Computed values

TaSbS5 in I4mm / DFT-PBEsol / cell volume V (Z = 2) 461.8 Å³
α-KBH4 in F-43m / SevenNet-0+D3(BJ) (machine-learned potential) / cell volume V (24 atoms) 280.3 Å³ / volume per atom 11.68 Å³